First-principles data

When rhombohedral EuLiO₂ (R-3m) is calculated with r2SCAN (remark: another spin order may be lower), the net magnetic moment per f.u. is 6.0 Bohr magnetons. We ran PBEsol+SOC on Fe3Sn2 (R-3m) and found that its magnetic moment is 5.96 μB per formula unit. When triclinic CaMn₆O₁₂ (P-1) is calculated with r2SCAN+U (remark: the magnetic order is undecided), the magnetic moment is 20.00 μB/formula unit. When rhombohedral GdGaO₃ (R3c) is calculated with r2SCAN (remark: another spin order may be lower), the total magnetic moment is 7.0 μB/formula unit. When orthorhombic MnFe₆Ge₆ (Immm) is calculated with PBEsol, the total spin moment per formula unit is 12.41 μB. We ran PBEsol on monoclinic Hf₂Zr₃TaC₃N₃ (P2/m) and found that its total magnetic moment per formula unit is 0.00 μB. When triclinic Hg₅Al₂Cl₈ (P-1) is calculated with r2SCAN+D4, the total spin moment is 0.00 μB per formula unit. We ran PBE on tetragonal VOs₂ (I4/mmm) and found that its magnetic moment per formula unit is 0.00 μB. We ran r2SCAN+rVV10 on Na3P7 (R3c) and found that its total magnetic moment is 0.00 μB per formula unit. We ran r2SCAN on orthorhombic Cu₄AlSi (Amm2) and found that its total magnetic moment is 0.00 μB per formula unit. We ran r2SCAN+rVV10 on tetragonal Li₂MgGeTe₄ (I-4) and found that its total spin moment per formula unit is 0.00 μB. We ran rev-vdW-DF2 on monoclinic SnSiS₃ (P2₁/m) and found that its magnetic moment is 0.00 μB per formula unit. When GaSb is calculated with r2SCAN+rVV10, the net magnetic moment is 0.00 μB/formula unit. When monoclinic FeAu(CN)₃ (P2₁/m) is calculated with r2SCAN, the total spin moment per formula unit is 0.00 μB. When monoclinic Hf₂Ti₂N₃ (C2/m) is calculated with r2SCAN, the total magnetic moment is 0.00 μB per formula unit. We ran HSE06 on orthorhombic CsRb₃Fe₂O₄ (Amm2) (remark: another spin order may be lower) and found that its total spin moment is 8.0 μB/formula unit.